Simulation summary

Q: What does MACE-MPA-0 (machine-learned potential) give for WIrRh (P2_1/m)?
A: The unit-cell volume is 88.10 Å³ and the number of atoms in the cell is 6.

Q: What does PET-MAD-S 1.6 (machine-learned potential) give for RbHgF2Br (P2_1/m)?
A: The conventional cell volume (Z = 2) is 255.8 Å³.

Task: estimate the HSEsol result for Hf2Ti2O (P4/mmm).
Answer: unit cell volume (Z = 1) 78.35 Å³ and volume per atom 15.67 Å³

Task: estimate the DFT (r2SCAN) result for LuTaOs2 (Fm-3m).
Answer: unit cell volume (16 atoms) 270.1 Å³ and volume per atom 16.88 Å³

Q: What does DFT (r2SCAN) give for proustite (Ag3AsS3)?
A: The volume of the unit cell (hexagonal axes) is 911.8 Å³ and the number of atoms in the cell is 42.

Task: estimate the hybrid DFT (HSE06) result for TiMn4Mo (F-43m).
Answer: cell volume V 287.5 Å³ and number of formula units Z 4

Q: What does SevenNet-l3i5 (machine-learned potential) give for RhCoP (P4/nmm)?
A: The cell volume V is 72.58 Å³, the number of atoms in the cell is 6 and the volume per atom is 12.10 Å³.

Q: What does hybrid DFT (HSE06) give for Mg2SnSiP4 (I-4)?
A: The cell volume is 365.1 Å³ and the number of formula units Z is 2.

Task: estimate the MS0 result for RhCu (P4/nmm).
Answer: unit-cell volume 49.97 Å³ and number of atoms in the cell 4

Task: estimate the MACE-MPA-0 (machine-learned potential) result for ZrNb2SiC4 (P3m1).
Answer: cell volume 109.8 Å³ and number of atoms in the cell 8

Task: estimate the r²SCAN+rVV10 result for YBrCl6 (C2/c).
Answer: volume of the unit cell 958.7 Å³ and number of formula units Z 4

Q: What does DFT (r2SCAN) give for LiCuGe (P4/nmm)?
A: The unit-cell volume (6 atoms) is 94.80 Å³.

Task: estimate the PBE+U result for Tl2MnO2F (C2/m).
Answer: unit-cell volume (24 atoms) 397.7 Å³ and volume per atom 16.57 Å³

Task: estimate the DFT (r2SCAN) result for CsNbO3 (R3m).
Answer: volume of the unit cell (hexagonal axes) 230.8 Å³ and number of atoms in the cell 15

Task: estimate the DFT (PBEsol) result for SnGe (P6_3mc).
Answer: unit cell volume 114.0 Å³ and number of atoms in the cell 4

Q: What does r²SCAN+D3(BJ)-ATM give for Zn3IrAu2 (P4/mmm)?
A: The conventional cell volume (Z = 1) is 88.80 Å³.